Computed values

When a native O interstitial (O<sub>i</sub>) in lithium tungsten oxide (Li<sub>4</sub>WO<sub>5</sub>) [P-1, no. 2] (in the growth that favours it most) is calculated with r2SCAN with HSE06 band edges (remark: further charges may be stable), the formation energy with Fermi level at valence band top (charge +3) is 0.32 eV, the formation energy with Fermi level at valence band top (charge +2) is 0.77 eV, the formation energy with Fermi level at valence band top (charge +1) is 1.40 eV, the formation energy with Fermi level at valence band top (charge 0) is 3.17 eV, the formation energy with Fermi level at valence band top (charge -1) is 7.10 eV and the formation energy with Fermi level at valence band top (charge -2) is 10.89 eV. We ran r2SCAN meta-GGA on Mo4Al17 [C2/c] and found that its volume is 15.2 Å³ per atom. We ran r2SCAN meta-GGA on intermetallic Zr<sub>2</sub>PtCu [Amm2, no. 38] and found that its bulk over shear modulus is 3.97, its longitudinal sound speed is 4.50 km/s, its transverse sound speed is 1.95 km/s, its mean sound speed is 2.21 km/s, its Debye temperature is 249 K and its minimum lattice thermal conductivity is 0.67 W/(m K). We ran r2SCAN+rVV10 on silver indium chloride (Ag<sub>3</sub>InCl<sub>8</sub>) [C2/m, no. 12] and found that its layer thickness between outermost nuclei is 2.98 Å, its layer spacing in the crystal is 5.67 Å and its shortest contact between layers is 3.49 Å.